{"formula": "Ti2NbBi", "sg": "P4/mmm, no. 123", "xc": "r2SCAN meta-GGA", "spectral width of the hyperbolic regime [eV]": 0.00, "average interband ε₂ between 800 and 2500 nm": 39}